{"formula": "GeMgTe2", "sg": "R-3m", "case": "magnesium vacancy (VMg), optimal growth conditions for forming the defect", "xc": "r²SCAN+rVV10 with HSE06 band edges", "remark": "Its formation energy is below zero at every Fermi level, so either the crystal takes up this defect in bulk, or a competing phase that would limit it isn't listed", "defect formation energy ΔHD,q (q = 0, EF = EV) [eV]": -0.26, "defect formation energy ΔHD,q (q = -1, EF = EV) [eV]": -0.26, "defect formation energy ΔHD,q (q = -2, EF = EV) [eV]": -0.26}
{"formula": "Be2C", "sg": "Fm-3m", "case": "Li on Be's site, in the growth that favours it most", "xc": "r²SCAN with HSE06 band edges", "defect formation energy ΔHD,q (q = 0, EF = EV) [eV]": 1.41, "defect formation energy ΔHD,q (q = -1, EF = EV) [eV]": 1.46}
{"formula": "CuHf2LaN4", "sg": "Cmcm", "case": "hafnium on the copper site (HfCu), reservoirs: phases into which the host would decompose", "xc": "r²SCAN with HSE06 band edges", "remark": "further charges may be stable", "defect formation energy ΔHD,q (q = +2, EF = EV) [eV]": 1.73, "defect formation energy ΔHD,q (q = +1, EF = EV) [eV]": 2.72, "defect formation energy ΔHD,q (q = 0, EF = EV) [eV]": 3.72}
{"formula": "Ca3Ga2N4", "sg": "C2/c", "case": "N on Ga's site, in the growth that favours it most", "xc": "r²SCAN with HSE06 band edges", "defect formation energy ΔHD,q (q = +2, EF = EV) [eV]": 3.10, "defect formation energy ΔHD,q (q = +1, EF = EV) [eV]": 4.26, "defect formation energy ΔHD,q (q = 0, EF = EV) [eV]": 5.00, "defect formation energy ΔHD,q (q = -1, EF = EV) [eV]": 6.76, "defect formation energy ΔHD,q (q = -3, EF = EV) [eV]": 10.52, "defect formation energy ΔHD,q (q = -4, EF = EV) [eV]": 13.43}
{"formula": "Cs3PmPr2S6", "sg": "C2/m", "case": "manganese on the promethium site (MnPm), optimal growth conditions for forming the defect", "xc": "r²SCAN+rVV10 with HSE06 band edges", "defect formation energy ΔHD,q (q = 0, EF = EV) [eV]": 1.45, "defect formation energy ΔHD,q (q = -1, EF = EV) [eV]": 2.81}
{"formula": "CsS2Tm", "sg": "R-3m", "case": "chlorine on the sulfur site (ClS), optimal growth conditions for forming the defect", "xc": "r²SCAN+rVV10 with HSE06 band edges", "defect formation energy ΔHD,q (q = +1, EF = EV) [eV]": -1.90, "defect formation energy ΔHD,q (q = 0, EF = EV) [eV]": 1.06}
{"formula": "AgC6F5", "sg": "Cmcm", "case": "interstitial hydrogen atom (H_i), optimal growth conditions for forming the defect", "xc": "r²SCAN+rVV10 with HSE06 band edges", "defect formation energy ΔHD,q (q = +1, EF = EV) [eV]": 1.35, "defect formation energy ΔHD,q (q = 0, EF = EV) [eV]": 1.81, "defect formation energy ΔHD,q (q = -1, EF = EV) [eV]": 4.26}
{"formula": "AgCu2NbSe4", "sg": "P-42m", "case": "silver vacancy (VAg), optimal growth conditions for forming the defect", "xc": "r²SCAN+rVV10 with HSE06 band edges", "defect formation energy ΔHD,q (q = 0, EF = EV) [eV]": 1.16, "defect formation energy ΔHD,q (q = -1, EF = EV) [eV]": 1.38}
{"formula": "InIrMgZr", "sg": "F-43m", "case": "iridium vacancy (VIr), optimal growth conditions for forming the defect", "xc": "r²SCAN with HSE06 band edges", "defect formation energy ΔHD,q (q = +3, EF = EV) [eV]": 2.80, "defect formation energy ΔHD,q (q = +2, EF = EV) [eV]": 2.39, "defect formation energy ΔHD,q (q = +1, EF = EV) [eV]": 2.10, "defect formation energy ΔHD,q (q = 0, EF = EV) [eV]": 2.89, "defect formation energy ΔHD,q (q = -1, EF = EV) [eV]": 3.82}
{"formula": "B3 MgSe", "case": "nitrogen on the selenium site (NSe), optimal growth conditions for forming the defect", "xc": "r²SCAN+rVV10 with HSE06 band edges", "remark": "further charges may be stable", "defect formation energy ΔHD,q (q = +2, EF = EV) [eV]": 2.46, "defect formation energy ΔHD,q (q = +1, EF = EV) [eV]": 2.56, "defect formation energy ΔHD,q (q = 0, EF = EV) [eV]": 2.38, "defect formation energy ΔHD,q (q = -1, EF = EV) [eV]": 3.50}
{"formula": "pyrite-type O2Sn", "sg": "Pa-3", "case": "sulfur on the oxygen site (SO), optimal growth conditions for forming the defect", "xc": "r²SCAN with HSE06 band edges", "remark": "further charges may be stable", "defect formation energy ΔHD,q (q = +4, EF = EV) [eV]": -4.25, "defect formation energy ΔHD,q (q = +3, EF = EV) [eV]": -2.46, "defect formation energy ΔHD,q (q = +2, EF = EV) [eV]": -1.71, "defect formation energy ΔHD,q (q = +1, EF = EV) [eV]": 0.74, "defect formation energy ΔHD,q (q = 0, EF = EV) [eV]": 2.69}